HgLiPO₄ (#113) by r²SCAN -> heat of formation -1.94 eV per atom
CaPbSn2O6 (Fm-3m) by r2SCAN+rVV10 (remark: doubtful: it includes the strain energy of another functional's geometry) -> heat of formation -2.04 eV per atom
Sn3GeO4 (P1) by r2SCAN+rVV10 -> heat of formation -1.38 eV per atom
GaAu₃Sr₃ (#12) by r²SCAN -> heat of formation -0.75 eV per atom
Mn₃S₄ (#227) by r²SCAN -> heat of formation -0.94 eV per atom
MoTaTe₄ (#31) by r2SCAN+D3(BJ) -> heat of formation -0.36 eV per atom
Mn3Ge (Pm-3m) by rev-vdW-DF2 (remark: doubtful: it includes the strain energy of another functional's geometry) -> heat of formation -0.03 eV per atom
Zr₃Sc₅ (#25) by r²SCAN -> heat of formation 0.01 eV per atom
Au₂Sr₂Sb (#12) by r2SCAN+rVV10 -> heat of formation -0.86 eV per atom
Sc3Zr4Ti (Pmm2) by r²SCAN -> heat of formation 0.06 eV per atom
Pb₄AsSbBr₂ (#10) by r²SCAN -> heat of formation -0.53 eV per atom
C12H8N4O14Pr2 (C2/c) by r2SCAN+rVV10 -> heat of formation -1.14 eV per atom
GaPd₂Mg (#225) by r²SCAN -> heat of formation -0.71 eV per atom
AlZn₂Ti₃ (#123) by GGA-PBEsol -> heat of formation -0.29 eV per atom
GaWMn₂ (#225) by r²SCAN -> heat of formation 0.01 eV per atom
Pb5S2I6 (C2/m) by SCAN -> heat of formation -0.62 eV per atom
BaB₃C₂N (#5) by r²SCAN -> heat of formation -0.65 eV per atom
Zn3Sb2As2O6F6 (Fmm2) by r2SCAN+rVV10 -> heat of formation -1.96 eV per atom
BiLu₅S₄ (#71) by GGA-PBEsol -> heat of formation -1.63 eV per atom
ordered Mg₀.₅Hg₀.₅S (#141) by GGA-PBEsol -> heat of formation -0.74 eV per atom
Cu₃TiS₄ (#121) by vdW-DF3-opt2 -> heat of formation -0.70 eV per atom
SiTe₂ (#14) by r2SCAN+rVV10 -> heat of formation -0.08 eV per atom
rock salt SnSe by vdW-DF3-opt2 -> heat of formation -0.46 eV per atom [measured: SnSe (Pnma): formation enthalpy -88.6 kJ/mol, or -0.459 eV/atom]
Nb₂Sn₂O₇ (#15) by r2SCAN+rVV10 -> heat of formation -2.41 eV per atom